Simulation summary

r²SCAN predicts that MnNi3N [Pm-3m] has a volume of the unit cell of 53.10 Å³ and a number of formula units Z of 1.

SevenNet-0 (machine-learned potential) predicts that orthorhombic SnGe3Se4 [Cmmm, no. 65] has a conventional cell volume (16 atoms) of 387.5 Å³.

BEEF-vdW gives monoclinic La3YAu4Si4 [C2/m, no. 12] a cell volume (24 atoms) of 551.8 Å³ and a volume per atom of 22.99 Å³.

PET-MAD-S 1.6 (machine-learned potential) predicts that AlSc4N5 [I4/m] has a unit cell volume (20 atoms) of 214.6 Å³.

r²SCAN+rVV10 gives monoclinic Pt2IrSe6 [C2/m, no. 12] a conventional cell volume (Z = 2) of 392.2 Å³.

r²SCAN+rVV10 predicts that orthorhombic HBO2 (metaboric acid) [Pna21, no. 33] has a volume of the conventional unit cell (16 atoms) of 107.8 Å³.

r²SCAN gives cubic Hf2CuGa [Fm-3m, no. 225] a unit cell volume (16 atoms) of 276.8 Å³.

r²SCAN+rVV10 predicts that TlLaHfO4 [P4/nmm] has a unit cell volume (14 atoms) of 221.6 Å³.

PBEsol+U predicts that rhombohedral BFO has a cell volume (hexagonal axes) of 364.0 Å³ and a number of atoms in the cell of 30.

r²SCAN predicts that orthorhombic TlInS [Cmcm, no. 63] has a volume of the conventional unit cell of 341.9 Å³ and a number of atoms in the cell of 12.

r²SCAN gives orthorhombic MgGeZn2S4 [Pmm2, no. 25] a unit cell volume (Z = 1) of 198.1 Å³.

mBEEF predicts that rhombohedral CuTePSe [R3m, no. 160] has a volume of the unit cell (hexagonal axes) of 289.1 Å³ and a number of atoms in the cell of 12.

GGA-PBE gives trigonal EuCd2Sb2 [P-3m1, no. 164] a volume of the conventional unit cell (5 atoms) of 151.4 Å³.

GGA-PBE predicts that Si (elemental silicon) has a unit-cell volume of 163.1 Å³ and a number of atoms in the cell of 8.

r²SCAN+rVV10 predicts that Hg3MnS2F6 [P-3m1] has a unit cell volume (Z = 1) of 211.7 Å³.

r²SCAN gives tetragonal Ag2NiSnS4 [I-4, no. 82] a cell volume V of 353.6 Å³, a number of atoms in the cell of 16 and a volume per atom of 22.10 Å³.